DFT results

Within LDA, cubic NiGe (F-43m) is found to have a cell volume (8 atoms) of 137.4 Å³.